DFT results

C12H11ClO4S [P-1, triclinic] / r2SCAN+rVV10 / Vzz at the S nucleus -20.2 ×10²¹ V/m² / asymmetry parameter of the electric field gradient at S 0.23 / S NQCC (absolute value) 33.9 MHz / highest S NQR frequency 17.1 MHz / Vzz at the Cl nucleus 34.7 ×10²¹ V/m² / asymmetry parameter of the electric field gradient at Cl 0.10